First-principles data

YRh2Zn3 (space group P6/mmm) was studied in r2SCAN meta-GGA, where its unit cell volume (6 atoms) equals 99.00 Å³ and its volume per atom equals 16.50 Å³.
Within MACE-MPA-0 (machine-learned potential), Zr2P (space group P4/nmm) is found to have a unit cell volume (Z = 2) of 108.4 Å³.
Within r2SCAN meta-GGA, CaCoO3 (space group C2/m) is found to have a unit cell volume of 639.6 Å³ and a number of atoms in the cell of 60.
Ta3C2S2 (space group P-3m1) was studied in r2SCAN meta-GGA, where its unit cell volume equals 102.8 Å³ and its number of formula units Z equals 1.
Be3Co2S5 (space group I-4m2) was studied in r2SCAN meta-GGA, where its unit cell volume equals 315.2 Å³ and its number of formula units Z equals 2.
BeMg3TeS3 (space group Amm2) was studied in BEEF-vdW, where its unit cell volume (Z = 2) equals 371.9 Å³.
Within r2SCAN meta-GGA, LiYTi2O6 (space group R3) is found to have a unit cell volume (hexagonal axes, 30 atoms) of 327.6 Å³.
Within r2SCAN meta-GGA, LiZn2AlTe4 (space group I-42m) is found to have a unit cell volume (16 atoms) of 466.9 Å³.
Within vdW-DF3-opt2, chalcopyrite CuGaS2 is found to have a unit cell volume of 298.6 Å³, a number of formula units Z of 4 and a volume per atom of 18.66 Å³.
PdSe (space group R-3m) was studied in rVV10, where its unit cell volume (hexagonal axes) equals 245.9 Å³ and its number of atoms in the cell equals 12.
Within MS0, Ag3SbTe4 (space group C2/m) is found to have a unit cell volume of 414.4 Å³ and a number of formula units Z of 2.
AlPSe3 (space group C2/m) was studied in HSE06+D3(BJ), where its unit cell volume equals 480.6 Å³ and its number of formula units Z equals 4.
Within DFT (PBEsol), rock-salt InN (space group Fm-3m) is found to have a unit cell volume of 100.0 Å³ and a number of formula units Z of 4.
Within r2SCAN meta-GGA, Y2O2Te (space group I4/mmm) is found to have a unit cell volume (Z = 2) of 192.2 Å³.
Within WC, Al4Sb3P (space group P-43m) is found to have a unit cell volume of 217.6 Å³ and a number of atoms in the cell of 8.
Within HSE06 hybrid DFT, Na8ZnMn2O3F8 (space group P3m1) is found to have a unit cell volume (Z = 1) of 277.9 Å³.